r²SCAN+D3(BJ) run on ordered CuGa0.5Al0.5Se2 (I-4), under +3.6% shear between [110] and [001] finished: E_strained − E_unstrained = 3.807 meV per atom, shear stress τ = 1.586 GPa
GFN1-xTB (tight binding) run on Ge5Si (P3m1), [0001] axis strained uniaxially by -0.8% finished: E_strained − E_unstrained = 0.517 meV per atom, uniaxial normal stress (compression negative) = -0.865 GPa
BEEF-vdW run on K2NiF4-type calcium orthosilicate, (100) plane strained biaxially by -1% finished: E_strained − E_unstrained = 2.224 meV per atom, average in-plane stress (tensile positive) = -2.999 GPa
DFT-r2SCAN run on ordered Ba0.25Sr0.5Ca0.25O (Cmmm), (001) plane strained biaxially by -1.6% finished: E_strained − E_unstrained = 5.087 meV per atom, average in-plane stress (tensile positive) = -3.010 GPa
DFT-PBEsol run on TaV5Rh2 (P-4m2), +1% biaxial strain in the (001) plane finished: E_strained − E_unstrained = 3.887 meV per atom, average in-plane stress (tensile positive) = 4.703 GPa
DFT-r2SCAN run on ordered Sr0.5Ca0.5HfN2 (P4mm), (001) plane strained biaxially by -0.8% finished: E_strained − E_unstrained = 1.408 meV per atom, average in-plane stress (tensile positive) = -1.754 GPa
DFT (LDA) run on Zn3Sb2 (trizinc diantimonide) (C2/m), (010) plane strained biaxially by +1.2% finished: E_strained − E_unstrained = 2.308 meV per atom, average in-plane stress (tensile positive) = 1.325 GPa
DFT-r2SCAN run on ordered Mg0.25Cd0.25Zn0.5S (Cm), (001) plane strained biaxially by +2.4% finished: E_strained − E_unstrained = 6.668 meV per atom, average in-plane stress (tensile positive) = 2.027 GPa